DFT results

AgAuAl2Te4 (space group I-42m) by r2SCAN and r2SCAN+rVV10 => ion-clamped dielectric constant 8.89, ε0 − ε∞ 2.46, refractive index 2.98, optical anisotropy Δn 0.102, normal-incidence reflectance below the band gap 0.248, electronic polarisability 41.4 Å³ per formula unit
Sc2GeN (space group P63/mmc) by MACE-MPA-0 (machine-learned potential) => enthalpy of formation -1.3 eV/atom
Sr8N4S (space group F-43m, cubic) by r2SCAN+rVV10 => one-dimensional r.m.s. amplitude of vibration of strontium atoms at 0 K 0.045 Å, one-dimensional r.m.s. amplitude of vibration of nitrogen atoms at 0 K 0.068 Å, one-dimensional r.m.s. amplitude of vibration of sulfur atoms at 0 K 0.061 Å
β-SnSe (space group Cmcm, orthorhombic), V_Sn center, in the growth that favours it most by r2SCAN+rVV10 with HSE06 band edges (remark: By its imaginary polar vibration the perfect crystal would distort at 0 K, and these numbers are for the undistorted form) => formation energy at the VBM for charge state +1 2.26 eV
LaAsTe (101) (space group Pnma, orthorhombic), LaTe-terminated, with Te beneath, from the bulk band edges by DFT-HSE06 => valence band maximum below the vacuum level 4.2 eV
Er2Cs3Br9 (space group R-3c, rhombohedral) by r2SCAN+rVV10 (remark: 4f levels left out) => energy above the ground-state hull 0.0 meV per atom, mass per unit volume 4.85 g/cm^3
C6N6O3 (space group P21) by r2SCAN+D3(BJ) => average volume per atom 13 Å3/atom
Ba4SbPO (space group I4mm, tetragonal) by HSE06+SOC => intrinsic S at 600 K -180 μV K⁻¹, intrinsic S at 900 K -175 μV K⁻¹
RuPt2Ag (space group P4/mmm) by DFT-PBEsol => incompressibility 232 GPa
Rb2P2S6 (space group Immm, orthorhombic), at 300 K by r2SCAN+rVV10 => κL,a 1.3 W m-1 K-1, lattice thermal conductivity along the b axis 0.51 W m-1 K-1, κ_lat (c axis) 0.78 W m-1 K-1
Ba8Pd2As (space group P-1) by r2SCAN+rVV10 => barium 5p occupation number per atom 6.0, occupied Ba 5p band centre relative to EF -14.43 eV, palladium 4d occupation number per atom 9.7, occupied Pd 4d band centre relative to EF -2.74 eV, arsenic 4s occupation number per atom 1.9, occupied As 4s band centre relative to EF -10.09 eV
GaPt5P (100) (space group P4/mmm, tetragonal), Pt2Ga-terminated, with Pt3P beneath by DFT-r2SCAN => E_vac − EF 4.7 eV
Ti5GeSb2 (space group I4/mcm, tetragonal) by DFT-r2SCAN => principal component of the electric field gradient at the germanium site 10.5 ×10²¹ V/m², ηQ(Ge) 0.00, Ge NQCC (absolute value) 49.6 MHz, highest ν_NQR(Ge) 8.26 MHz, principal component of the electric field gradient at the antimony site 13.2 ×10²¹ V/m², ηQ(Sb) 0.71
TaWAs3 (100) (space group C2/m, monoclinic), 22.1 Å film by DFT-HSE06 => average DOS within approximately ±0.2 eV of the Fermi level 0.326 states/eV per atom
Al2BaS2Se2 (space group Cccm, orthorhombic), As_S center, 1 in 8 by DFT-PBEsol => M_tot per cell 1 μ_B, largest local magnetic moment (spin contribution) 0.363 μ_B
Sn4Ru2Sc6La2Sr2N (space group P4/mmm, tetragonal) by DFT-r2SCAN => enthalpy of formation -0.9 eV/atom